At the r²SCAN level, Na₂Mg₂WO₆ [C2/m, monoclinic] shows an electron effective mass m* of 2.20 m_0.
At the r²SCAN level, KPtAtO6 [P312] shows an electron effective mass m* of 3.00 m_0.
At the HSE level, 2H delafossite CuAlO₂ (+1.5% biaxial strain parallel to (10-10), zero out-of-plane strain) shows an electron effective mass m* of 0.64 m_0.
At the r²SCAN level, TbNbO₄ [C2/c, monoclinic] shows an electron effective mass m* of 1.80 m_0.
According to r²SCAN+D3(BJ), cinnabar-type HgO (+1.5% biaxial strain parallel to (10-10), zero out-of-plane strain) has an electron effective mass m* of 1.93 m_0.
According to r²SCAN+rVV10, RbPuVS₄ [P2₁/m, monoclinic] has an electron effective mass m* of 5.10 m_0.
At the r²SCAN level, LiRhSnO4 [Imma] shows an electron effective mass m* of 0.77 m_0.
At the HSE12 level, AuAlSiSe₄ [I-4, tetragonal] shows an electron effective mass m* of 0.20 m_0.
According to r²SCAN+rVV10, RaHBr [P4/nmm] has an electron effective mass m* of 0.50 m_0.
According to DFT-LDA, C₆H₄BCl₃N₂Se [C2/m, monoclinic] has an electron effective mass m* of 3.05 m_0.
According to r²SCAN+U, Li2Fe3SnO8 [Cc] has an electron effective mass m* of 3.60 m_0.
At the r²SCAN level, RbCuPdF₅ [Pnma, orthorhombic] shows an electron effective mass m* of 24.00 m_0.
At the r²SCAN level, Li₂CePN [I4/mcm, tetragonal] shows an electron effective mass m* of 0.71 m_0.
According to r²SCAN, LaInS₃ [Pnma, orthorhombic] has an electron effective mass m* of 1.15 m_0.
At the r²SCAN+rVV10 level, C₂₄H₂₆N₄S₂ [P-1, triclinic] shows an electron effective mass m* of 4.50 m_0.
At the DFT-LDA level, Au₂CaSnSe₂Te₂ [C2, monoclinic] shows an electron effective mass m* of 0.43 m_0.
At the r²SCAN+rVV10 level, C₁₃H₁₆N₂S [P-1, triclinic] shows an electron effective mass m* of 5.00 m_0.
At the mBJ level, Mg2Cd2ZnTe5 [R3m] shows an electron effective mass m* of 0.18 m_0.
At the HSE06 with spin-orbit coupling where it matters, over all directions level, In₂GeS₄ [C2/m, monoclinic] shows an electron effective mass m* of 0.29 m_0.
At the r²SCAN level, Am(BF₄)₂ [C2/m, monoclinic] shows an electron effective mass m* of 0.72 m_0.
According to r²SCAN+rVV10, C₁₀H₁₆BrN₃ [Cc, monoclinic] has an electron effective mass m* of 6.30 m_0.
At the rVV10 level, C₈H₁₀N₂ [P2₁/c, monoclinic] (remark: doubtful: the result may have an error that comes from the set-up or the analysis) shows an electron effective mass m* of 1.67 m_0.
At the r²SCAN+rVV10 level, C₉H₁₀N₃O₉Sm [P-1, triclinic] shows an electron effective mass m* of 7.20 m_0.
According to r²SCAN, K₃GaO₃ [C2/m, monoclinic] has an electron effective mass m* of 0.45 m_0.